{"formula": "Mo2GaC MAX phase", "sg": "P63/mmc", "case": "at 300 K", "xc": "r²SCAN", "remark": "metallic, and in good metals electrons carry most of the heat; the lattice part leaves out scattering by electrons, so may be too high", "electronic thermal conductivity by Wiedemann Franz at 300 K [W/(m K)]": 23, "lattice thermal conductivity (a) [W/(m K)]": 8.7, "lattice thermal conductivity (b) [W/(m K)]": 8.7, "lattice thermal conductivity (c) [W/(m K)]": 8.5}
{"formula": "In₆ZrSc", "sg": "P4/mmm", "xc": "r²SCAN", "remark": "metallic, and in good metals electrons carry most of the heat", "electronic thermal conductivity by Wiedemann Franz at 300 K [W/(m K)]": 40, "bulk over shear modulus": 3.33, "longitudinal sound speed [km/s]": 3.66, "transverse sound speed [km/s]": 1.69, "mean sound speed [km/s]": 1.91, "Debye temperature [K]": 201, "minimum lattice thermal conductivity [W/(m K)]": 0.49}
{"formula": "Ag₃SiS₄", "sg": "I4̄2m", "xc": "r²SCAN", "remark": "metallic, and in good metals electrons carry most of the heat", "electronic thermal conductivity by Wiedemann Franz at 300 K [W/(m K)]": 3.4, "bulk over shear modulus": 4.80, "longitudinal sound speed [km/s]": 4.21, "transverse sound speed [km/s]": 1.70, "mean sound speed [km/s]": 1.92, "Debye temperature [K]": 205, "minimum lattice thermal conductivity [W/(m K)]": 0.54}
{"formula": "Zr4GaSi", "sg": "I422", "xc": "r²SCAN", "remark": "metallic, and in good metals electrons carry most of the heat", "electronic thermal conductivity by Wiedemann Franz at 300 K [W/(m K)]": 25, "bulk over shear modulus": 1.55, "longitudinal sound speed [km/s]": 5.91, "transverse sound speed [km/s]": 3.48, "mean sound speed [km/s]": 3.86, "Debye temperature [K]": 424, "minimum lattice thermal conductivity [W/(m K)]": 0.98}
{"formula": "Cu₂RuSc₃", "sg": "P4/mmm", "xc": "r²SCAN", "remark": "metallic, and in good metals electrons carry most of the heat", "electronic thermal conductivity by Wiedemann Franz at 300 K [W/(m K)]": 50, "bulk over shear modulus": 2.17, "longitudinal sound speed [km/s]": 5.43, "transverse sound speed [km/s]": 2.91, "mean sound speed [km/s]": 3.24, "Debye temperature [K]": 377, "minimum lattice thermal conductivity [W/(m K)]": 0.95}
{"formula": "OsDyB₂", "sg": "Pnma", "xc": "r²SCAN", "remark": "metallic, and in good metals electrons carry most of the heat", "electronic thermal conductivity by Wiedemann Franz at 300 K [W/(m K)]": 4.5, "bulk over shear modulus": 1.60, "longitudinal sound speed [km/s]": 5.66, "transverse sound speed [km/s]": 3.31, "mean sound speed [km/s]": 3.67, "Debye temperature [K]": 472, "minimum lattice thermal conductivity [W/(m K)]": 1.3}
{"formula": "Mg₃Pr", "sg": "Fm3̄m", "xc": "r²SCAN", "remark": "metallic, and in good metals electrons carry most of the heat", "electronic thermal conductivity by Wiedemann Franz at 300 K [W/(m K)]": 36, "bulk over shear modulus": 1.35, "longitudinal sound speed [km/s]": 4.80, "transverse sound speed [km/s]": 2.93, "mean sound speed [km/s]": 3.24, "Debye temperature [K]": 327, "minimum lattice thermal conductivity [W/(m K)]": 0.68}
{"formula": "Sn₃Pd₂NiLa₃", "sg": "P6̄2m", "xc": "r²SCAN", "remark": "metallic, and in good metals electrons carry most of the heat", "electronic thermal conductivity by Wiedemann Franz at 300 K [W/(m K)]": 17, "bulk over shear modulus": 2.06, "longitudinal sound speed [km/s]": 4.17, "transverse sound speed [km/s]": 2.27, "mean sound speed [km/s]": 2.53, "Debye temperature [K]": 263, "minimum lattice thermal conductivity [W/(m K)]": 0.59}
{"formula": "CaNiGeH", "sg": "P4/nmm", "xc": "r²SCAN", "remark": "metallic, and in good metals electrons carry most of the heat", "electronic thermal conductivity by Wiedemann Franz at 300 K [W/(m K)]": 28, "bulk over shear modulus": 1.62, "longitudinal sound speed [km/s]": 4.77, "transverse sound speed [km/s]": 2.77, "mean sound speed [km/s]": 3.08, "Debye temperature [K]": 369, "minimum lattice thermal conductivity [W/(m K)]": 0.93}
{"formula": "ScY₆Se₈", "sg": "Fm3̄m", "xc": "r²SCAN+rVV10", "remark": "metallic, and in good metals electrons carry most of the heat", "electronic thermal conductivity by Wiedemann Franz at 300 K (r2SCAN) [W/(m K)]": 19, "bulk over shear modulus": 1.71, "longitudinal sound speed [km/s]": 5.00, "transverse sound speed [km/s]": 2.87, "mean sound speed [km/s]": 3.18, "Debye temperature [K]": 326, "minimum lattice thermal conductivity [W/(m K)]": 0.70}
{"formula": "VGaAl2", "sg": "I4/mmm", "xc": "r²SCAN", "remark": "metallic, and in good metals electrons carry most of the heat", "electronic thermal conductivity by Wiedemann Franz at 300 K [W/(m K)]": 38, "bulk over shear modulus": 1.25, "longitudinal sound speed [km/s]": 7.38, "transverse sound speed [km/s]": 4.59, "mean sound speed [km/s]": 5.06, "Debye temperature [K]": 619, "minimum lattice thermal conductivity [W/(m K)]": 1.6}
{"formula": "GaY₅Se₄", "sg": "I4/m", "xc": "r²SCAN", "remark": "metallic, and in good metals electrons carry most of the heat", "electronic thermal conductivity by Wiedemann Franz at 300 K [W/(m K)]": 26, "bulk over shear modulus": 1.58, "longitudinal sound speed [km/s]": 4.96, "transverse sound speed [km/s]": 2.91, "mean sound speed [km/s]": 3.22, "Debye temperature [K]": 331, "minimum lattice thermal conductivity [W/(m K)]": 0.71}